Calculated properties

film of Pbam Bi2Al4O9(001) on I41/amd BaCu2O2(001)
functional: r2SCAN+rVV10 with HSE06 band edges
valence band offset (Bi2Al4O9 relative to BaCu2O2): -2.46 eV
conduction band offset (Bi2Al4O9 relative to BaCu2O2): -1.18 eV